{"compound": "CoF6NiRb", "space_group": "Imma", "method": "r²SCAN+U", "density ρ [g/cm3]": 3.97, "energy above the convex hull of competing phases [meV/atom]": 12}
{"compound": "δ-germanium(IV) sulfide", "space_group": "I4_1/acd", "system": "H(i) defect, in the growth regime where the defect forms most readily", "method": "r²SCAN+rVV10 with HSE06 band edges", "defect formation energy at mid-gap [eV]": 1.24}
{"compound": "La2Ge2Bi", "space_group": "Cmmm", "method": "r²SCAN+rVV10", "DOS at E_F [per eV per atom]": 0.38}
{"compound": "Li9NS3", "space_group": "Pm-3m", "method": "r2SCAN", "density ρ [g/cm3]": 1.74, "energy above the convex hull of competing phases [meV/atom]": 6, "cohesive energy [eV atom⁻¹]": 3.32}
{"compound": "BiSiTe3", "space_group": "P-31m", "method": "HSE06 + spin-orbit coupling", "S (undoped, 300 K) [μV/K]": -304, "S (undoped, 600 K) [μV/K]": -168, "S (undoped, 900 K) [μV/K]": -94}
{"compound": "CsMnScSe3", "space_group": "Cmcm", "method": "r²SCAN+rVV10", "total magnetic moment per atom [μB/atom]": 0.0}
{"compound": "RhSe", "space_group": "Cmcm", "method": "r²SCAN+rVV10", "zz component of the Rh electric-field-gradient tensor in its principal axis system [×10²¹ V/m²]": 2.02, "Rh quadrupolar asymmetry parameter η_Q": 0.66, "zz component of the Se electric-field-gradient tensor in its principal axis system [×10²¹ V/m²]": -9.24, "Se quadrupolar asymmetry parameter η_Q": 0.20}
{"compound": "Al5InNSb5", "space_group": "P3m1", "method": "HSE06", "electronic DOS in a window of about ±0.4 eV centered on the Fermi energy [states/eV per atom]": 0.071}
{"compound": "AlGaN (31.25% Al)/AlGaN (87.5% Al) interface on a (0001) AlN substrate", "method": "HSE06 + spin-orbit coupling", "remark": "this method failed a lab check: barrier for holes", "barrier height for holes going from the first layer to the second layer [eV]": 0.567}
{"compound": "Cd2P4SiSn", "space_group": "I-4", "system": "300 K", "method": "r2SCAN", "κ_lat (a axis) [W/m-K]": 13, "lattice thermal conductivity along the b axis [W/m-K]": 13, "κ_ph ∥ c [W/m-K]": 11}
{"compound": "AuScTe2", "space_group": "P-42_1m", "method": "r²SCAN+rVV10", "density-of-states mass of conduction electrons [m₀]": 0.68, "conduction band effective density of states N_c at room temperature [cm^-3]": 1.4e+19, "splitting between the lowest and second-lowest conduction bands [eV]": 0.47, "effective mass of holes [m₀]": 0.31, "hole DOS effective mass [m₀]": 0.61, "effective density of states in the valence band at room temperature [cm^-3]": 1.2e+19}
{"compound": "CuAu-I-type AsGa2Sb", "system": "n-type carriers", "method": "r²SCAN + spin-orbit coupling", "remark": "The undoped crystal's own electrons and holes change the coefficient by 10 μV/K or more up to 10¹⁸ per cm³ at 600 K and up to 10¹⁹ at 900 K, and the second set's often at heavier doping and lower temperature too. Those values hang on the gap, and on giving electrons and holes the same relaxation time. r2SCAN usually makes a gap too narrow. HSE06 gives these bands a gap of 0.47 eV", "Seebeck coefficient α for a doping density of 1e+18/cm³ at room temperature [μV/K]": -164, "Seebeck coefficient α for a doping density of 1e+19/cm³ at room temperature [μV/K]": -114, "Seebeck coefficient α for a doping density of 1e+20/cm³ at room temperature [μV/K]": -43}
{"compound": "FeTaTi3", "space_group": "C2/m", "method": "r2SCAN", "free-carrier plasma frequency [eV]": 2.88, "Fermi velocity v_F (rms) [×10⁵ m/s]": 2.10, "ρλ [×10⁻¹⁶ Ω m²]": 13.9, "minimum plasma energy ħω_p [eV]": 1.87, "highest plasma frequency ω_p in any direction [eV]": 4.16, "product of resistivity and electron mean free path along the most favourable axis [×10⁻¹⁶ Ω m²]": 7.36}
{"compound": "In2Mg5Zn", "space_group": "C2/m", "method": "r²SCAN+rVV10", "electronic DOS in a window of about ±0.4 eV centered on the Fermi energy [states/eV per atom]": 0.355}
{"compound": "Cr2Ta", "space_group": "Fd-3m", "method": "r2SCAN", "relative increase in electrical resistivity with temperature at room temperature [% per K]": 0.38, "electrical resistivity at 77 K [micro-ohm cm]": 4.4, "8 nm wire resistivity at room temperature along the best of three axes [micro-ohm cm]": 52, "300 K current-weighted mean free path of conduction electrons [nm]": 3.4, "Drude scattering time τ at room temperature [fs]": 7.2, "carrier thermal conductivity at room temperature according to the Wiedemann–Franz law [W/m-K]": 19}
{"compound": "N2NaNp", "space_group": "C2/m", "method": "r2SCAN", "elastic tensor component C44 [GPa]": 27.6, "elastic tensor component C55 [GPa]": 28.3, "elastic tensor component C66 [GPa]": 92.7, "elastic tensor component C15 [GPa]": 1.1, "elastic tensor component C25 [GPa]": -12.8, "elastic tensor component C35 [GPa]": -7.1}